Computed values

Sr2TiNbO6 (P4/mmm)
functional: SevenNet-0 (machine-learned potential)
volume of the conventional unit cell (10 atoms): 130.0 Å³
volume per atom: 13.00 Å³

Pb3HfZrTiO9 (P3m1)
functional: PBEsol
volume of the conventional unit cell (Z = 1): 203.5 Å³
volume per atom: 13.57 Å³

Co4AgCu (Amm2)
functional: HISS
volume of the conventional unit cell (12 atoms): 164.4 Å³
volume per atom: 13.70 Å³

TaS (P6_3/mmc)
functional: vdW-DF2
volume of the conventional unit cell (4 atoms): 67.17 Å³